Simulation summary

## TiNiZnIn (F-43m, no. 216)
MACE-MPA-0 (machine-learned potential) results
unit cell volume (16 atoms): 243.9 Å³
volume per atom: 15.24 Å³